DFT results

BiAlO3 [#160]
functional: r²SCAN
max. thickness-shear k²: 59.4 %
highest e31,f under substrate clamping: 7.38 C/m²
energy harvesting figure of merit in the optimum orientation: 80.1 GPa

Tm26S33 [Cm]
functional: r²SCAN
density: 6.87 g/cm3
formation energy with respect to competing phases: 27 meV per atom
electronic density of states at the Fermi level N(EF): 0.27 per eV per atom

AgPtAu6 [#139]
functional: EAM (force field)
lowest zone-center optical phonon frequency (negative if imaginary): 58.88 cm-1

Ca3GaAs3 [#62], at 300 kelvin
functional: r²SCAN
size of cubic forces relative to harmonic forces in per cent for classical thermal motion: 19
% of heat-carrying phonon scattering from 4ph processes: 6
Wigner coherence term as a percentage of total κL: 12

LaCrSe3 [#62]
functional: r²SCAN
electron occupation of the 5d subshell per lanthanum atom: 1.8
electron occupation of the 4f subshell per lanthanum atom: 0.2
normalized first moment of the occupied La 4f projected density of states about the VBM: -2.27 eV
electron occupation of the 3d subshell per chromium atom: 4.7
normalized first moment of the occupied Cr 3d projected density of states about the VBM: -2.63 eV
electron occupation of the 4p subshell per selenium atom: 4.6

MnPd4Al [#12]
functional: r²SCAN
electronic density of states at the Fermi level N(EF): 0.31 per eV per atom

hexagonal V5Si3, (10-10)-oriented surface, terminated by Si over V
functional: r²SCAN
outward displacement of the outermost Si atoms relative to the slab centre: 0.03 Å

Sr2IrPtSn4 [#38]
functional: r²SCAN
average interband ε₂ between 800 and 2500 nm: 23

CsLaFe12O20 [F23]
functional: r²SCAN+U
density: 4.03 g/cm3
formation energy with respect to competing phases: 157 meV per atom

NiRuPt14 [#38]
functional: r²SCAN
total magnetic moment per atom: 0.00 μB/atom

EuPS3 [#14]
functional: r²SCAN
∂Eg/∂p: -38.7 meV/GPa
calculated volume deformation potential of the band gap aV: 1.32 eV
calculated hydrostatic deformation potential of the lowest direct gap (dE/d ln V): 1.28 eV
volume scaling exponent of the magnetic moment: 0.01
bulk modulus (K): 34.1 GPa

SrAu3Ga4 [#123], (100)-oriented surface, terminated by Au2Ga2 over SrAuGa2 and, on the other side, terminated by SrAuGa2 over Au2Ga2
functional: r²SCAN
mean surface excess energy per unit area: 0.84 J m-2
half the trace of the mean surface stress tensor (tensile positive): 1.5 N/m